First-principles data

Na₃BO₃ [P2₁/c, no. 14] | r2SCAN | density: 2.54 g/cm³ | energy above competing phases: -73 meV/atom | cohesive energy: 4.70 eV/atom
Sc₄Zr₂In₂ON [I4/mmm, no. 139] | r2SCAN | density: 5.814 g/cm³ | mean distance to the nearest neighbour: 2.395 Å | lattice constant a: 6.263 Å | lattice constant c: 9.055 Å | mean distance from O to its 6 nearest neighbours: 2.251 Å | mean distance from N to its 6 nearest neighbours: 2.210 Å
Se₀.₅₇As₀.₂₈Te₀.₁₅ glass | r²SCAN+rVV10 (remark: a learned potential made the glass) | density: 4.645 g/cm³ | Young's modulus: 16.172 GPa | mean coordination: 2.297 | mean bond length: 2.470 Å | formation energy: 0.012 eV/atom
Ag₂TiO₃ [C2/c, no. 15] | r²SCAN+U | density: 6.41 g/cm³ | energy above competing phases: 13 meV/atom
Co₀.₈₉Zr₀.₁₁ glass | r2SCAN (remark: a learned potential made the glass; some cells are partly ordered) | density: 8.57 g/cm³
Ta4SeS [P4mm] | r²SCAN+rVV10 | density: 12.93 g/cm³ | cohesive energy: 7.14 eV/atom | states at Fermi level: 0.588 per eV per atom
AgIn₂BiS₂ [I4̄m2, no. 119] | r2SCAN | density: 5.863 g/cm³ | mean distance to the nearest neighbour: 2.616 Å | lattice constant a: 4.379 Å | lattice constant c: 18.03 Å | mean distance from the Bi site to its 4 nearest neighbours: 2.844 Å
AlMoO₃ [P2₁/m, no. 11] | r²SCAN+U | density: 4.76 g/cm³ | energy above competing phases: 89 meV/atom
K₂Pt₃SnSe₆ [P3̄m1, no. 164] | r2SCAN | density: 6.37 g/cm³ | energy above competing phases: -10 meV/atom | cohesive energy: 3.88 eV/atom
MnCo4Al5 [P4/mmm] | r2SCAN | density: 6.02 g/cm³ | energy above competing phases: 10 meV/atom | cohesive energy: 4.49 eV/atom | states at Fermi level: 0.30 per eV per atom
Sc2Ta2Ni2Pt3 [I4/mmm] | r2SCAN | density: 13.27 g/cm³ | energy above competing phases: 84 meV/atom | cohesive energy: 6.36 eV/atom | states at Fermi level: 0.65 per eV per atom
amorphous As28Ga12Ge11Se49 | r²SCAN+rVV10 (remark: a learned potential made the glass) | density: 4.655 g/cm³ | Young's modulus: 26.828 GPa | mean coordination: 2.860 | mean bond length: 2.432 Å | formation energy: -0.214 eV/atom
amorphous Si66Al16La9Mg9 oxynitride with 26% N | r²SCAN+rVV10 (remark: a learned potential made the glass) | density: 3.168 g/cm³ | Young's modulus: 111.924 GPa | mean coordination of the cations: 4.373 | mean bond length: 1.869 Å | formation energy: -2.538 eV/atom
Sr2ZnCoO4 [Pmc21] | r²SCAN+U | density: 5.49 g/cm³ | energy above competing phases: -1 meV/atom
RaAg₂SiSe₄ [I222, no. 23] | r²SCAN+rVV10 | density: 6.11 g/cm³ | energy above competing phases: -11 meV/atom | cohesive energy: 3.85 eV/atom
MnTe₂ [P3̄m1, no. 164] | r²SCAN+rVV10 | density: 6.49 g/cm³ | energy above competing phases: -21 meV/atom | cohesive energy: 3.21 eV/atom | states at Fermi level: 0.41 per eV per atom; vs measured: MnTe2 (Pa-3): density = 6.15 g/cm³ (from lattice constant)
MnNi₃Pt [I4mm, no. 107] | PBEsol (remark: not the ground state) | density: 12.08 g/cm³ | mean distance to the nearest neighbour: 2.452 Å | lattice constant a: 2.962 Å | lattice constant c: 13.36 Å | mean distance from the Pt site to its 14 nearest neighbours: 2.696 Å
BaPdRuO₆ [P312, no. 149] | r2SCAN | density: 5.45 g/cm³
La₁₂Fe₆Bi [Im3̄, no. 204] | r2SCAN | density: 6.59 g/cm³
ReOs₂GaGe₄ [Pnn2, no. 34] | r2SCAN | density: 12.68 g/cm³ | energy above competing phases: 56 meV/atom | cohesive energy: 5.26 eV/atom
amorphous Co60Fe21Nb12Ta7 | r2SCAN (remark: a learned potential made the glass) | density: 9.47 g/cm³
KLiPt₃Zn₂Ga₃ [P4/nmm, no. 129] | r²SCAN+rVV10 | density: 9.11 g/cm³ | cohesive energy: 3.84 eV/atom | states at Fermi level: 0.323 per eV per atom
Y19Hf2N23 [P4/mmm] | r2SCAN | density: 6.12 g/cm³ | energy above competing phases: 53 meV/atom | cohesive energy: 6.41 eV/atom | states at Fermi level: 0.13 per eV per atom
Fe₀.₅₂Co₀.₂₈Zr₀.₂ glass | r2SCAN (remark: a learned potential made the glass; some cells are partly ordered) | density: 7.71 g/cm³
amorphous Bi28Te72 oxide | r²SCAN+rVV10 (remark: a learned potential made the glass) | density: 6.324 g/cm³ | Young's modulus: 40.632 GPa | mean coordination of the cations: 4.493 | mean bond length: 2.103 Å | formation energy: -1.173 eV/atom
Ti₀.₅₉Ba₀.₄₁O₁.₅₉ glass | r²SCAN+rVV10 (remark: a learned potential made the glass) | density: 4.59 g/cm³
FeGe₂ [P4/mmm, no. 123] | PBEsol | density: 7.89 g/cm³ | energy above competing phases: 58 meV/atom | states at Fermi level: 0.42 per eV per atom; vs measured: FeGe2 (tetragonal, I4/mcm): density = 7.7 g/cm³
CaPtCd₂ [Pnma, no. 62] | r2SCAN | density: 8.53 g/cm³ | energy above competing phases: 7 meV/atom | cohesive energy: 3.10 eV/atom | states at Fermi level: 0.46 per eV per atom
Ni₂MoO₆ [P1̄, no. 2] | r²SCAN+U | density: 4.85 g/cm³ | energy above competing phases: 46 meV/atom | states at Fermi level: 0.11 per eV per atom